Computed values

- PtTeCl2 [P-1, #2]: SCAN+rVV10 cell volume V (8 atoms) 191.6 Å³
- SnHgAg2Se4 [Pmn2_1, #31]: DFT-PBE cell volume V (Z = 2) 465.8 Å³, volume per atom 29.11 Å³